Simulation summary

Calculations on trigonal AuRh2Sr6 [P-31m, No. 162] with DFT (r2SCAN) yield a Sr 4d contribution to N(EF) in states per eV per Sr atom of 0.55, a Rh 4d contribution to N(EF) in states per eV per Rh atom of 0.17 and an Au 5d contribution to N(EF) in states per eV per Au atom of 0.021. With r2SCAN+rVV10, we obtain for rhombohedral CrP2S6 [R3, No. 146] a crystal density of 2.73 g/cm³. With DFT (r2SCAN), we obtain for tetragonal Al8Fe2Mg3Cu4Te20 [I-42m, No. 121] a largest local moment of 3.46 μ_B, a saturation magnetic polarisation Js of 0.00 T and an energy by which FM order is favored over the best competing order of -371 meV per magnetic atom. Calculations on In3As2P [Cmc21] (wavelength: 850, thickness: 1500, diameter: 30, bias: 3, gap: HSE06, bands: hse06, hole mobility: 200) with AMSET (on HSE06's bands) (remark: with an input set by hand) yield a μe in the photodiode of 5480.5 cm²/Vs. With r2SCAN+rVV10, we obtain for trigonal HfTlTe2(10-12) [P-3m1, No. 164] a surface energy per unit area of 0.5 J/m2. Calculations on tetragonal Rh4BaP2 [P4_2/mnm, No. 136] with DFT (r2SCAN) yield a worst-axis ρ0λ of 28.6 ×10⁻¹⁶ Ω m². Calculations on orthorhombic ZnBiRbTe3 [Cmcm, No. 63] with the study of doping limits (r2SCAN+rVV10, against HSE06's band edges) yield an n-type Fermi-level limit below EC of -0.27 eV. With DFT (r2SCAN), we obtain for hexagonal Zn3NiY3Ge2 [P-62m, No. 189] a plasma energy of 2.78 eV, an RMS Fermi velocity of 3.96 ×10⁵ m/s, a ρ0 × λ of 27.4 ×10⁻¹⁶ Ω m², a min. plasma freq. of 2.76 eV, a maximum plasma energy ħω_p of 2.80 eV and a best-axis ρλ of 27.2 ×10⁻¹⁶ Ω m². With DFT (r2SCAN), we obtain for tetragonal Rh2FeMgC [P4/mmm, No. 123] an interband part of Im ε(ω) at a photon energy of 0.5 eV of 37, an interband part of Im ε(ω) at a photon energy of 0.75 eV of 41, an interband part of Im ε(ω) at a photon energy of 1 eV of 29, an interband part of Im ε(ω) at a photon energy of 1.25 eV of 32, an interband part of Im ε(ω) at a photon energy of 1.5 eV of 26 and an interband part of Im ε(ω) at a photon energy of 2 eV of 19. Calculations on trigonal Ga3B3As4Sb2 [P3m1, No. 156] with PET-OMAD-S (machine-learned potential) (remark: without LO-TO splitting) yield a highest Γ-point phonon frequency of 611 cm⁻¹. With DFT (r2SCAN), we obtain for a (100) thin film of SnPd2Ti (~8 Å thick ({110} of the parent tetragonal lattice), outermost Pd replaced by Rh) a DOS near EF (about ±0.2 eV) of 0.700 states/eV per atom, a DOS spin polarization near EF of 25.02 % and a maximum local spin moment of 0.970 μ_B. Calculations on orthorhombic PtF4 [Fdd2, No. 43] with r2SCAN with spin–orbit coupling (remark: The undoped crystal's own electrons and holes change the coefficient by 10 μV/K or more up to 10¹⁸ per cm³ at 900 K, and the second set's often at heavier doping and lower temperature too. Those values hang on the gap, and on giving electrons and holes the same relaxation time. r2SCAN usually makes a gap too narrow. HSE06 gives these bands a gap of 3.33 eV; The holes are so heavy that they may hop rather than move in bands, which the calculation assumes) yield a Seebeck tensor component Saa at 900 K without doping of -465 uV/K, an intrinsic Sbb(900 K) of -391 uV/K and a Seebeck coefficient Sc of the undoped material at 900 K of -593 uV/K. Calculations on orthorhombic PtW3Ta4 [Pmmm, No. 47] with DFT (r2SCAN) yield a Ta–W nearest-neighbor distance of 2.74 Å and a Ta–Pt nearest-neighbor distance of 2.80 Å. With DFT (r2SCAN), we obtain for NbNi9Ge2 [P4/mmm] (remark: metallic, and in good metals electrons carry most of the heat) a bulk/shear modulus ratio of 2.25, a P-wave velocity VP of 6.10 km/s, a transverse sound velocity of 3.22 km/s, a Debye velocity of 3.60 km/s, a Debye temperature TD of 476 K and a glass limit of κ_lat of 1.4 W/mK. Calculations on a film of CoPt(001) on Rb2PtC2(10-10) with r2SCAN+rVV10 (remark: this method failed a lab check: work of separation) yield a work of separation of 0.624 J/m2. Calculations on Cu on Mg's site in MgSeO4 [Cmcm] with hybrid DFT (HSE06) yield a trap level Et − Ev (+/0) of 0.20 eV, a trap depth Ec − Et (+/0) of 5.14 eV, a trap level Et − Ev (0/−) of 4.18 eV and a trap depth Ec − Et (0/−) of 1.16 eV.